Computed values

Ca₂NiIr₃Sb₄ (P4̄m2) was studied in r2SCAN meta-GGA, where its interband part of Im ε(ω) at a photon energy of 3 eV equals 7.2 and its interband part of Im ε(ω) at a photon energy of 5 eV equals 8.3.
SrLa₂Ru (P3̄m1) was studied in r2SCAN meta-GGA, where its interband part of Im ε(ω) at a photon energy of 3 eV equals 13 and its interband part of Im ε(ω) at a photon energy of 5 eV equals 4.1.